Calculated properties

Formula  Symmetry  Method  Conventional cell volume [Å³]  Number of atoms in the cell
Ga6Al2PNAs6  Amm2, orthorhombic  DFT (PBEsol)  656.7  32